Calculated properties

NaLiGe4O6 (P-3m1) | PBE | unit-cell volume 160.6 Å³ | number of formula units Z 1
BaCa2O3 (Pmma) | r2SCAN | unit-cell volume 394.3 Å³ | number of atoms in the cell 24 | volume per atom 16.43 Å³
La6As2PSe3 (C2/m) | r2SCAN+rVV10 | conventional cell volume 684.0 Å³ | number of atoms in the cell 24
tetragonal SrHfO3 | PBEsol | volume of the conventional unit cell (20 atoms) 268.8 Å³
Cu5NbO4 (P4/n) | r2SCAN | cell volume 258.6 Å³ | number of formula units Z 2
W3Ag (Pm-3m) | WC | volume of the conventional unit cell (Z = 1) 63.16 Å³ | volume per atom 15.79 Å³
Rb3CuSe2 (R-3c) | r2SCAN+rVV10 | conventional cell volume (hexagonal axes) 1338 Å³ | number of atoms in the cell 36
Ba3Zn2P4 (C2/m) | PET-OMAD-S (machine-learned potential) | cell volume V (Z = 2) 449.8 Å³ | volume per atom 24.99 Å³
Cd6S5Se (C222) | AM05 | unit-cell volume (Z = 2) 617.4 Å³
ordered Si0.5Sn0.5 (Cm) | LDA | unit cell volume 306.8 Å³ | number of atoms in the cell 12
AuNiO2 (R-3m) | LDA+U | cell volume V (hexagonal axes) 128.6 Å³ | number of formula units Z 3 | volume per atom 10.72 Å³
Cd6Cu (R-3) | PBEsol | cell volume V (hexagonal axes, Z = 3) 408.9 Å³ | volume per atom 19.47 Å³
CaPb2Br2Cl4 (Cm) | r2SCAN+rVV10 | cell volume 553.8 Å³ | number of formula units Z 2
AlNbO4 (P-1) | r2SCAN | unit cell volume 290.0 Å³ | number of atoms in the cell 24
TiMoCo6 (P-6m2) | r2SCAN | unit-cell volume 89.06 Å³ | number of atoms in the cell 8
Nb3Mo3Ge2Si (P-62m) | r2SCAN+SOC | cell volume V (Z = 1) 141.7 Å³
Mn2Al3Si3O11(OH)3 (P21/m) | PBE+D3 (remark: D3 may have made this false) | cell volume V 457.5 Å³ | number of formula units Z 2 | volume per atom 9.150 Å³
RhNi2Te6 (P-31m) | SevenNet-0 (machine-learned potential) | unit-cell volume 219.3 Å³ | number of atoms in the cell 9
MgCdSn2P4 (Pc) | r2SCAN | unit cell volume 404.5 Å³ | number of formula units Z 2
KInP2S6 (Imm2) | LDA | volume of the conventional unit cell (Z = 2) 442.7 Å³
RuPt4NiAl4 (Amm2) | BEEF-vdW | volume of the unit cell 303.0 Å³ | number of atoms in the cell 20
Na4Cu4Se3S (P6_3/mmc) | r2SCAN | volume of the unit cell 464.6 Å³ | number of atoms in the cell 24 | volume per atom 19.36 Å³
Ba2Pd2Si3Ge3 (C2) | PBEsol | volume of the conventional unit cell (20 atoms) 402.9 Å³ | volume per atom 20.15 Å³
TaMoCN (P3m1) | SevenNet-0 (machine-learned potential) | volume of the conventional unit cell (Z = 1) 43.44 Å³ | volume per atom 10.86 Å³
MgZrPd2 (Fm-3m) | PET-MAD-S 1.6 (machine-learned potential) | unit cell volume (16 atoms) 277.2 Å³ | volume per atom 17.33 Å³
NaCuO (Cmme) | r2SCAN | volume of the conventional unit cell (Z = 4) 161.5 Å³
Lu2VMnC3 (Cm) | PBEsol | cell volume (Z = 2) 174.4 Å³
La2HfN3 (P4/nmm) | r2SCAN | unit cell volume (12 atoms) 207.1 Å³ | volume per atom 17.26 Å³
MgZn3Se4 (R3m) | PET-MAD-S 1.6+D3(BJ) (machine-learned potential) | volume of the unit cell (hexagonal axes) 556.1 Å³ | number of formula units Z 3
Ag3UCl8 (C222) | r2SCAN+U | unit cell volume 687.1 Å³ | number of formula units Z 2 | volume per atom 28.63 Å³
CaAl2S4 (Fd-3m) | PBEsol | unit cell volume (56 atoms) 1159 Å³
NaSbBr4 (P2/c) | r2SCAN+rVV10 | volume of the unit cell (Z = 2) 389.4 Å³